Computed values

r²SCAN predicts that rhombohedral Pa2V3Os [#166] (remark: the magnetic order is undecided) has a total magnetic moment of 0.02 μB/formula unit.

r²SCAN predicts that orthorhombic ScNpO4 [#65] has a total magnetic moment of 0.00 μB/formula unit.

r²SCAN gives triclinic SnMoO4(TeO3) [#1] a total magnetic moment of 0.00 μB/formula unit.

r2SCAN+rVV10 predicts that tetragonal Ag2CdSiSe4 [#121] has a total magnetic moment of 0.00 μB/formula unit.

r²SCAN predicts that orthorhombic VFe3Ga [#63] has a total magnetic moment of 5.93 μB/formula unit.

r2SCAN+rVV10 predicts that Ba2MnS4 [I4/mmm] has a total magnetic moment of 3.13 μB/formula unit.

r²SCAN gives orthorhombic K3GaWN4 [#52] a total magnetic moment of 0.00 μB/formula unit.

r²SCAN predicts that rhombohedral Sc3CoNi8 [#160] has a total magnetic moment of 3.04 μB/formula unit.